Computed values

| Crystal | Space group | Method | Remark | Result |
|---|---|---|---|---|
| LaCoGe<sub>3</sub> | I4mm | LDA | - | conventional cell volume (Z = 2) 176.9 Å³ |
| BaCo<sub>2</sub>Si | P6<sub>3</sub>/mmc | PBEsol | doubtful | unit-cell volume (Z = 2) 155.5 Å³ |
| MnCo<sub>4</sub>Ga<sub>3</sub> | R-3m | r²SCAN+rVV10 | - | unit-cell volume (hexagonal axes) 276.3 Å³; number of formula units Z 3; volume per atom 11.51 Å³ |
| Ag<sub>2</sub>Cu<sub>3</sub>AuI<sub>8</sub> | C2 | r2SCAN | - | unit cell volume 933.1 Å³; number of atoms in the cell 28 |
| GaMoO3 | C2/c | r²SCAN+U | - | conventional cell volume (Z = 8) 520.0 Å³ |
| Sn<sub>2</sub>Si<sub>3</sub> | Imm2 | GFN1-xTB (tight binding) | - | unit cell volume 514.2 Å³; number of formula units Z 4; volume per atom 25.71 Å³ |
| Mg<sub>2</sub>TiHfO<sub>6</sub> | R3 | PBE | - | unit-cell volume (hexagonal axes) 336.9 Å³; number of formula units Z 3 |
| Hf<sub>6</sub>CNO | P312 | HSE06 | - | volume of the conventional unit cell 140.5 Å³; number of atoms in the cell 9 |
| RbCu<sub>2</sub>TaTe<sub>4</sub> | Ama2 | r²SCAN+rVV10 | - | volume of the unit cell 987.5 Å³; number of atoms in the cell 32 |
| Bi<sub>2</sub>AsTe | R-3m | r²SCAN+rVV10 | - | unit-cell volume (hexagonal axes) 355.7 Å³; number of formula units Z 3; volume per atom 29.64 Å³ |
| Sr<sub>3</sub>ZrSn<sub>2</sub>O<sub>9</sub> | P-3m1 | SevenNet-l3i5 (machine-learned potential) | - | cell volume (Z = 1) 212.7 Å³ |
| B2 CoAl | - | r2SCAN | - | unit cell volume (Z = 1) 22.50 Å³ |
| Nb5Mo | P4/mmm | r²SCAN-L | - | unit-cell volume 106.0 Å³; number of atoms in the cell 6 |
| Ir<sub>2</sub>InAl | P4/mmm | PBEsol | - | conventional cell volume 59.91 Å³; number of formula units Z 1 |
| HfTiAsP | P63mc | HSEsol | - | conventional cell volume (8 atoms) 135.1 Å³ |
| CoAlO3 | R-3 | AM05 | - | unit-cell volume (hexagonal axes) 256.3 Å³; number of formula units Z 6 |
| Y<sub>2</sub>ScN<sub>3</sub> | P-3m1 | PBEsol | - | conventional cell volume 79.46 Å³; number of atoms in the cell 6; volume per atom 13.24 Å³ |
| Sn4Ge6SiC | Cm | r2SCAN | - | cell volume V 576.0 Å³; number of formula units Z 2 |
| 4H-Si | - | r2SCAN | - | cell volume (8 atoms) 160.8 Å³ |
| ZrTi5AlP2 | Amm2 | r2SCAN | - | conventional cell volume 293.8 Å³; number of atoms in the cell 18; volume per atom 16.32 Å³ |
| VSnTiS6 | Cm | rev-vdW-DF2 | - | unit cell volume 353.8 Å³; number of formula units Z 2 |
| TiPd<sub>6</sub>Bi | P4/mmm | BEEF-vdW | - | unit-cell volume (8 atoms) 134.6 Å³ |
| Zr3Pt3Sb4 | I-43d | r2SCAN | - | conventional cell volume (Z = 4) 842.8 Å³; volume per atom 21.07 Å³ |
| LaZn<sub>3</sub>Si | Fmm2 | r2SCAN | - | cell volume V 374.9 Å³; number of formula units Z 4 |